First-principles data

* zinc-blende InAs [F-43m]: r²SCAN+rVV10 magnetic moment 0.00 μB/formula unit
* AlGeSbO$_{6}$ [No. 149]: DFT-HSE06 total magnetic moment 0.00 μB/formula unit
* Ga$_{4}$Pt$_{17}$Mg$_{3}$ [No. 89]: DFT-r2SCAN magnetic moment 0.00 μB/formula unit
* NbGdO$_{4}$ [No. 15]: PBE+U (remark: other calculations of this phase find no net moment) net magnetic moment 7.00 μB per formula unit
* V$_{3}$ZrO$_{8}$ [No. 8]: DFT-HSE06 (remark: another spin order may be lower) magnetic moment per formula unit 3.0 μB
* Cu6TaNbS8 [P-4m2]: DFT-r2SCAN magnetic moment per formula unit 0.00 μB
* ErSeBr [No. 59]: HSE06+D3(BJ) (remark: not the ground state) magnetic moment per formula unit 3.0 μB
* La$_{2}$TeO$_{6}$ [No. 225]: DFT-PBE total spin moment 0.00 μB/formula unit
* LiAu2Sn [Pmmn]: DFT-r2SCAN net magnetisation per formula unit 0.00 μB
* MoO2 [Pa-3]: r²SCAN-L (remark: another spin order may be lower) total magnetic moment per formula unit 2.00 μB
* BaCdSiS4 [I222]: HSEsol net moment 0.00 μB/formula unit
* Ba2AuCdPb6 [Cm]: DFT-r2SCAN magnetic moment 0.00 μB/formula unit
* RuNiAg5Al [Pmm2]: DFT-PBEsol (remark: another spin order may be lower) magnetic moment 0.83 μB/formula unit
* Zn$_{16}$Mg$_{7}$CaAs$_{16}$ [No. 12]: B3LYP net magnetic moment 0.00 μB per formula unit
* Sc$_{7}$CoI$_{12}$ [No. 148]: r²SCAN+U+rVV10 magnetic moment 0.00 μB per formula unit
* MgB$_{2}$N$_{2}$ [No. 166]: r²SCAN+rVV10 magnetic moment per formula unit 0.00 μB